DFT results

When orthorhombic tridymite (SiO2) (space group C222_1, #20) (uniaxial strain ε = -1% along [001]) is calculated with HSE06+BSE, the binding energy of the lowest direct exciton is 1.319 eV and the refractive index at 589 nm with excitons is 1.531. When unstrained SiO2 (quartz, P3121) is measured, the refractive index is 1.544 (optical frequencies). When unstrained SiO2 (α-quartz, P3121) is measured, the exciton binding energy is 0.6 eV (single crystal, approximate, absorption edge minus first exciton peak).
We ran r2SCAN+rVV10 on La6Bi2AsSe3 (space group C2/m, #12) and found that its mean Bader charge (La) is 1.57 e, its mean Bader charge (Bi) is -1.58 e, its mean Bader charge (As) is -1.83 e and its mean Bader charge (Se) is -1.47 e.
When orthorhombic LiB3O5(100) with a trigonal SiO2(10-10) overlayer is calculated with r2SCAN+rVV10, the shortest distance across is 1.40 Å.
We ran r2SCAN on the YRh3(11-22) surface (space group P6_3/mmc, #194) and found that its surface energy is 2.08 J/m2.
When Pd3Te4 (space group Fd-3m, #227) is calculated with PBEsol + spin-orbit coupling, the root mean square Fermi speed is 0.42 ×10⁶ m/s, the coupling weighted logarithmic mean phonon energy is 9.9 meV, the coupling weighted root mean square phonon energy is 13 meV, the lambda times mean square phonon energy is 83 meV², the phonon energy below which half of lambda lies is 9.9 meV and the highest phonon energy is 25 meV.
When K2BiMoO4(PO4) (space group Ibca, #73) is calculated with HSE06, the calculated band gap is 4.75 eV.
We ran HSE06 + spin-orbit coupling on a Zn0.5Cd0.5Se0.9375Te0.0625/Zn0.8125Mg0.1875S0.25Te0.75 heterostructure on a (001) InP substrate and found that its electron barrier from the first layer into the second is 0.784 eV, its hole barrier from the first layer into the second is -0.518 eV, its calculated first layer's gap is 1.641 eV and its calculated second layer's gap is 1.907 eV.
When C13H11CdCl2NO5 (space group P2_1, #4) is calculated with r2SCAN+rVV10, the electron effective mass is 13.00 m_e.
We ran HSE06 + spin-orbit coupling on Ba2MgP2 (space group Ibam, #72) and found that its undoped Seebeck coefficient (600 K) is -211 μV/K and its undoped Seebeck coefficient (900 K) is -185 μV/K.
When ScWN3 (space group P2_1/m, #11) is calculated with GW (G0W0 from r2SCAN), the calculated band gap is 2.66 eV.
When ordered Nb0.5Ta0.5Co5 (space group P312, #149) (at 1.5 gigapascals) is calculated with PBEsol, the volume is 11.2 Å³/atom.
We ran isotropic Eliashberg theory in r2SCAN on Dy2NiAs2 (space group P6_3/mmc, #194) and found that its superconducting temperature by isotropic Eliashberg theory in r2SCAN, with any correction for spin-orbit coupling is 0.0 K.